Computed values

formula & symmetry & theory & result \\
\hline
Fe$_2$PtNi$_5$ & Cmmm, No. 65 & MACE-MPA-0 (machine-learned potential) & volume of the conventional unit cell 189.8 Å³; number of atoms in the cell 16 \\
Zn$_4$InPbSi$_2$As$_8$ & Amm2, No. 38 & PET-OMat-S (machine-learned potential) & volume of the conventional unit cell (Z = 2) 780.6 Å³; volume per atom 24.39 Å³ \\
Pd2Ni3In3 & P-62m & r²SCAN & volume of the conventional unit cell 129.2 Å³; number of atoms in the cell 8 \\
V2InN & P63/mmc & r²SCAN & volume of the conventional unit cell (8 atoms) 104.3 Å³ \\
PtSe$_4$ & P2$_1$/c, No. 14 & rev-vdW-DF2 & volume of the conventional unit cell 223.9 Å³; number of atoms in the cell 10 \\
BiSb$_3$S$_3$ & R$\bar{3}$m, No. 166 & r2SCAN+D3(BJ) & volume of the conventional unit cell (hexagonal axes) 1133 Å³; number of atoms in the cell 42 \\
Hf$_2$CB & I4$_1$/amd, No. 141 & GGA-PBEsol & volume of the conventional unit cell (16 atoms) 206.3 Å³ \\
WNbCN & P4/mmm, No. 123 & PET-OMat-S (machine-learned potential) & volume of the conventional unit cell 43.27 Å³; number of atoms in the cell 4 \\
C12H14Cl2N2O8 & P-1 & r2SCAN+rVV10 & volume of the conventional unit cell (38 atoms) 371.1 Å³ \\
Ag3BiTe4 & P2/m & r2SCAN+rVV10 & volume of the conventional unit cell 230.0 Å³; number of formula units Z 1 \\
GdPd & Cmcm, No. 63 & AM05 & volume of the conventional unit cell (8 atoms) 176.7 Å³ \\
InCu$_3$O$_2$ & Cmme, No. 67 & r²SCAN & volume of the conventional unit cell 362.5 Å³; number of formula units Z 4; volume per atom 15.10 Å³ \\
Nb2Ti2CN3 & Pm & r2SCAN+D3(BJ)-ATM & volume of the conventional unit cell 83.49 Å³; number of formula units Z 1; volume per atom 10.44 Å³ \\
CuGaO2 & R3m & SevenNet-l3i5 (machine-learned potential) & volume of the conventional unit cell (hexagonal axes, 12 atoms) 148.7 Å³ \\
HfCo6Ge6 & P6/mmm & PET-OMat-S (machine-learned potential) & volume of the conventional unit cell 171.5 Å³; number of atoms in the cell 13 \\
PtHg$_4$Cu$_3$ & Pmmm, No. 47 & GGA-PBEsol & volume of the conventional unit cell 129.4 Å³; number of formula units Z 1 \\